Simulation summary

1. trigonal CoRhAsO6 (No. 163), at 600 K: r2SCAN+U intragrain lattice thermal conductivity along a for a grain size of 100 nm 6.0 W/mK, b-axis lattice thermal conductivity of a single 100 nm grain 6.0 W/mK, c-axis lattice thermal conductivity of a single 100 nm grain 2.9 W/mK
2. monoclinic Ca2MoO5 (No. 5), at 300 K: r²SCAN intragrain lattice thermal conductivity along a for a grain size of 100 nm 4.2 W/mK, b-axis lattice thermal conductivity of a single 100 nm grain 2.8 W/mK, c-axis lattice thermal conductivity of a single 100 nm grain 4.4 W/mK
3. monoclinic HfVO4 (No. 13), at 600 K: r2SCAN+U intragrain lattice thermal conductivity along a for a grain size of 100 nm 3.5 W/mK, b-axis lattice thermal conductivity of a single 100 nm grain 2.9 W/mK, c-axis lattice thermal conductivity of a single 100 nm grain 3.9 W/mK
4. orthorhombic Rb2CrF5 (No. 62), at 300 K: r2SCAN+U intragrain lattice thermal conductivity along a for a grain size of 100 nm 0.70 W/mK, b-axis lattice thermal conductivity of a single 100 nm grain 1.3 W/mK, c-axis lattice thermal conductivity of a single 100 nm grain 0.58 W/mK